Zr4As5 (P-3m1, #164) by DFT-r2SCAN => net moment per formula unit 0.00 μB
Sc2TiN3 (P-3m1, #164) by DFT-r2SCAN => net moment per formula unit 0.00 μB
RhGe2 (Cmce, #64) by DFT-r2SCAN => net moment per formula unit 0.00 μB
vanadium(IV) oxide (Fm-3m, #225) by LDA+U (remark: another spin order may be lower) => net moment per formula unit 1.02 μB
Rh3PtIn2Sb2 (Pm) by r2SCAN+rVV10 => net moment per formula unit 0.00 μB
Na2Ag4PbBr4Cl4 (I4/mmm, #139) by r2SCAN+rVV10 => net moment per formula unit 0.00 μB
Mg2MnO4 (P4122, #91) by r2SCAN+U => net moment per formula unit 3.00 μB
Ta10CoCu (C2/m, #12) by DFT-r2SCAN (remark: another spin order may be lower) => net moment per formula unit 0.91 μB
HfVO4 (P-421m, #113) by PBEsol+SOC (remark: another spin order may be lower) => net moment per formula unit 1.00 μB
C3H4N2I (P-1, #2) by r2SCAN+D4 => net moment per formula unit 0.00 μB
vanadium(II) sulfide (R-3m, #166) by WC => net moment per formula unit 0.00 μB
Zr5Pt2In4 (Pnma) by DFT-r2SCAN => net moment per formula unit 0.00 μB